Calculated properties

We ran the RPA on formation and cohesion (on PBEsol's orbitals) on Sr3TiO5 (C2) and found that its cohesive energy E<sub>coh</sub> from ACFDT-RPA is 5.50 eV/atom.